Simulation summary

We ran PBE on Au$_2$O$_3$ (Fdd2, orthorhombic) and found that its computed E$_{gap}$ is 0.88 eV. When NbReP (Pnma, orthorhombic) (lattice fixed to that of NbMnP) is calculated with LAK, the DOS near E$_F$ (about ±0.4 eV) is 0.655 states/eV per atom. When CsBiFe$_2$O$_5$ (Pmc2$_1$, orthorhombic) is calculated with r²SCAN+U, the computed E$_{gap}$ is 3.11 eV. We ran rVV10 on a 2D sheet of 3R-MoSe$_2$ (R3m, rhombohedral) (thickness of 2 layers) and found that its cleaving energy is 0.47 J/m2. Experimentally, Cs2Hg3I8 (Cm) has a density of 5.14 g/cm³ (single crystal). We ran PBE on Cs$_2$Hg$_3$I$_8$ (Cm, monoclinic) and found that its ρ is 4.57 g cm⁻³, its E$_{compound}$ − E$_{competing}$ phases is -10 meV atom⁻¹ and its E$_{coh}$ is 1.69 eV atom⁻¹. When GdCo$_2$NiB$_2$ (Cmmm, orthorhombic) is calculated with a learned potential, harmonic, on a structure that the potential relaxed and DFT didn't, the minimum optical mode frequency at Γ from a machine-learning force field (MLFF, imaginary modes negative) is 136 cm^-1, the MLIP highest zone-center phonon frequency without the non-analytical correction is 577 cm^-1, the lowest phonon frequency at cell-doubling wavevectors from a machine-learning potential (negative if imaginary) is 52 cm^-1, the MLIP minimum phonon frequency ω$_{min}$ (negative if imaginary, otherwise 0) is 0 cm^-1, the highest phonon wavenumber calculated with a machine-learning force field is 640 cm^-1 and the average vibrational frequency calculated with a machine-learned force field is 284 cm^-1. In experiments on BaB2O4 (β, R3c), the density is 3.849 g/cm³. We ran r²SCAN+rVV10 on BaB$_2$O$_4$ (P2$_1$/c, monoclinic) and found that its ρ is 4.78 g cm⁻³ and its E$_{coh}$ is 6.69 eV atom⁻¹. When TiCu2 (I4/mmm) is calculated with r2SCAN, the largest atomic magnetic moment is 0.51 μB, the magnetisation μ$_{0M}$ is 0.00 T, the magnitude of the spin polarization at the Fermi level is 0.0 % and the E(lowest non-FM order) − E(FM) is -13 meV per magnetic atom. When CaMgNiAl3 (Cmcm) is calculated with r2SCAN, the formation enthalpy is -0.39 eV atom⁻¹. When half-Heusler LiInSn (F-43m) is calculated with r2SCAN, the ρ is 5.28 g cm⁻³, the E$_{coh}$ is 2.68 eV atom⁻¹ and the density of states at the Fermi energy is 0.039 per eV per atom. We ran HSE06@PBE on NaSrSb (P-62m, hexagonal) (lattice fixed to that of NaSrAs) and found that its computed E$_{gap}$ is 1.53 eV. When Cs$_2$Na$_2$BaSb$_2$ (R-3m, rhombohedral) is calculated with r²SCAN+rVV10, the ρ is 4.18 g cm⁻³, the E$_{compound}$ − E$_{competing}$ phases is 23 meV atom⁻¹ and the E$_{coh}$ is 2.43 eV atom⁻¹. When BiGeSbO$_6$ (P312, trigonal) is calculated with r²SCAN, with polar phonons by Feynman's polaron, the effective mass of the large electron polaron is 0.620 m_e and the Fröhlich polaron mass for holes is 1.000 m_e. When Na$_2$LuIO$_6$ (Pc, monoclinic) is calculated with PBE, the formation enthalpy is -1.62 eV atom⁻¹. When Mg3ZnO4 (I4/mmm) (+1.2% biaxial strain in the (001) plane) is calculated with PBE, the strain-induced change in total energy is 2.039 meV atom⁻¹ and the mean in-plane normal stress in the tension-positive convention is 3.050 GPa. When a 2D sheet of MoSeTe (Pnma, orthorhombic) (thickness of 2 layers) is calculated with r²SCAN+D3(BJ), the cleaving energy is 0.43 J/m2. We ran PBEsol+DMFT at 600 K with a fixed double counting, paramagnetic on LuMgCo4 (F-43m) (double counting: fixed, kelvin: 600) and found that its E$_g$ (DMFT, paramagnetic) is 0.0 eV, its DMFT mass renormalization is 2.0, its γ per formula unit (DMFT) is 65.8 mJ/(mol K²), its maximum persistent local magnetic moment along one axis in the paramagnetic state (DMFT) is 0.5 μB and its max. local √⟨m_z²⟩ (DMFT) is 1.52 μB. In the lab, PdCl2 (Pnnm) shows a density of 4 g/cm³ (orthorhombic, 291 K). In the lab, PdCl2 (phase not stated) shows a cohesive energy of 2.83 eV per atom (heats of formation). We ran r²SCAN+rVV10 on α-PdCl$_2$ and found that its ρ is 4.38 g cm⁻³, its E$_{compound}$ − E$_{competing}$ phases is 36 meV atom⁻¹ and its E$_{coh}$ is 3.03 eV atom⁻¹. When BPS$_4$ (I222, orthorhombic) is calculated with the Bethe-Salpeter equation (on r²SCAN's bands), the lowest singlet exciton binding energy from the Bethe–Salpeter equation is 0.736 eV and the E(S$_1$) − E(T$_1$) is 234.5 meV. We ran PBE on L12 Ni$_3$Ge (Pm-3m, cubic) (12 GPa) and found that its softest optical mode frequency at q = 0 (negative if unstable) is 182.9 cm^-1. We ran r2SCAN on antifluorite Na2S (Fm-3m) and found that its computed E$_{gap}$ is 3.14 eV. When TlScSe$_2$ (R-3m, rhombohedral) is calculated with r²SCAN+rVV10 (remark: without LO-TO splitting), the highest phonon wavenumber at q = 0 (without LO–TO splitting) is 271 cm^-1. We ran r2SCAN on BaTa$_2$O$_6$ (P-31m, trigonal) and found that its V/N is 15.7 Å3/atom. When Ti$_2$OF$_5$ (I4/mmm, tetragonal) is calculated with r2SCAN, the net magnetic moment μ is 0.12 μB per atom.